Simulation summary

Crystal & Symmetry & System & Theory & Remark & Result \\
\hline
Hf$_2$ZrCo$_2$Si$_3$ & Cmcm, orthorhombic & - & r²SCAN + spin-orbit coupling & - & m$_{orb}$(Co) for M ∥ a 0.050 μB; orbital moment of Zr for c-axis magnetisation -0.002 μB; orbital moment of Co for c-axis magnetisation 0.045 μB \\
rhodium diarsenide & P2$_1$/c, monoclinic & point defect S$_\text{As}$, crystallographic site 4e at (0.16, 0.13, 0.82), synthesis conditions most favoring the defect & r²SCAN with HSE06 band edges & further charges may be stable & formation energy (charge +1, Fermi level at VBM) 0.24 eV; formation energy (charge 0, Fermi level at VBM) 0.88 eV \\
MoMnRhSi & F$\bar{4}$3m, cubic & - & r2SCAN & - & wavelength of the reflectance dip 470 nm; dip reflectance 51 % \\
Co2Rh & Cm & - & r2SCAN & - & C46 3.6 GPa \\
Rb$_3$NbTe$_2$Se$_2$ & Fmm2, orthorhombic & - & r²SCAN+rVV10 & - & n-type DOS effective mass 1.1 m0; 300 K effective density of conduction-band states N$_C$ 3e+19 cm⁻³; gap to the next-higher conduction band 0.11 eV; effective mass of a hole (m*$_h$) 1.1 m0; hole density-of-states effective mass 1.2 m0; N$_v$ at 300 K 3.3e+19 cm⁻³ \\
Sc3HfZr2Ru6 & Immm & - & PET-OMat-S (machine-learned potential) & - & arithmetic mean of the Voigt and Reuss shear moduli 74.84 GPa; aggregate Young's modulus Y (VRH) 195.1 GPa; highest Gamma-point phonon wavenumber of the calculated cell 278.9 cm^-1; excess enthalpy over a mechanical mixture of Fm$\bar{3}$m ScZrRu$_2$ and Fm$\bar{3}$m ScHfRu$_2$ 0.006 meV/atom; ν$_H$ 0.303; longitudinal sound velocity v$_l$ (polycrystalline) 5.417 km/s \\
Ta$_2$Rh$_2$GaSb & I$\bar{4}$2d, tetragonal & - & r2SCAN & - & energy separation between the two highest valence bands 0.00 eV \\
NaLiCo$_2$O$_4$ & R$\bar{3}$m, rhombohedral & 1:1 superlattice & PET-MAD-S 1.6+D3(BJ) (machine-learned potential) & - & elastic tensor component C$_{44}$ 71.40 GPa; ν$_H$ 0.240; longitudinal sound velocity v$_l$ (polycrystalline) 7.388 km/s; transverse wave speed c$_T$ in a polycrystalline solid 4.318 km/s; θ$_D$ from elastic constants 698.4 K \\
Li2NpSbTe4 & P2/m & - & r²SCAN+rVV10 & - & enthalpy of formation -0.9 eV atom⁻¹ \\
α-cristobalite GeO2 & P41212 & holes & r²SCAN + spin-orbit coupling & - & (S²σ/τ)_max at T = 300 K 7.0 ×10¹⁰ W/(m K² s); (S²σ/τ)_max at T = 600 K 17 ×10¹⁰ W/(m K² s); (S²σ/τ)_max at T = 900 K 20 ×10¹⁰ W/(m K² s) \\
Cs$_2$PdHgCl$_6$(100) surface & I4/mmm, tetragonal & 14.8 Å slab & LDA & - & CBM depth below vacuum 4.9 eV \\
cuprite copper(I) oxide & - & Na$_\text{Cu}$-N$_\text{O}$ & r2SCAN & - & E(d = 3.52 Å) − E(nearest pair) for q = -1 (lowest found) -0.98 eV \\
SrYAgSe$_3$ & P2$_1$/m, monoclinic & - & r²SCAN+rVV10 & - & K$_0$ 50 GPa \\
Mg3Pt12Au & P4/mmm & Li substituting for Mg (site 1 of 2), 1 in 6 & HSE06 & - & substitution energy E$_{sub}$ 1.0 eV \\
AlVO$_3$ & P$\bar{1}$, triclinic & - & r²SCAN+U & - & distance to the convex hull 24 meV/atom; density 4.48 g cm⁻³ \\
LaMgSn$_6$ & P4/mmm, tetragonal & - & r2SCAN & - & size of the Mg NMR quadrupolar coupling C$_Q$ 2.42 MHz; maximum magnesium nuclear quadrupole resonance (NQR) frequency 0.725 MHz \\
FeCo2Ir9 & P4/mmm & 193Ir Mössbauer spectrum & r2SCAN & - & mean isomer shift δ with respect to metallic iridium 0.40 mm/s \\
K$_2$H$_7$P$_3$O$_9$(010) surface & P$\bar{1}$, triclinic & H-terminated, with KH beneath & r2SCAN & - & E$_{surf}$ 0.1 J/m² \\
Rb2GaNp3O12 & C2/m & - & r²SCAN+U & - & distance to the convex hull 60 meV/atom; density 6.18 g cm⁻³ \\
In$_4$AlAs$_5$ & I$\bar{4}$m2, tetragonal & - & PET-OMat-S (machine-learned potential) & - & enthalpy of formation -0.3 eV atom⁻¹ \\
Fe$_4$CoIr$_5$ & Pmmm, orthorhombic & - & r2SCAN & - & Fe-3d N(E$_F$) per eV per Fe atom 0.27; Co-3d N(E$_F$) per eV per Co atom 0.54; Ir-5d N(E$_F$) per eV per Ir atom 0.50 \\
SnSiP$_3$ & Pnma, orthorhombic & - & r2SCAN & - & CIELAB lightness L* 71; a* value 6; CIELAB yellow-blue coordinate b* 0.00; chroma in the CIE L*a*b* colour space 6 \\
rutile tin dioxide & - & Cu$_\text{i}$ diffusion, +2 charge state, unpaired electrons: 1 & CCSD(T) embedded in RPA+ & this method missed its lab check & E$_{mig}$ for diffusion along [0 0 1] 0.27 eV \\
SrIrIn$_2$Ga$_2$ & Pmma, orthorhombic & - & r2SCAN & - & average QTAIM charge of Sr 1.33 e; average QTAIM charge of Ir -1.48 e; average QTAIM charge of In -0.06 e; average QTAIM charge of Ga 0.14 e \\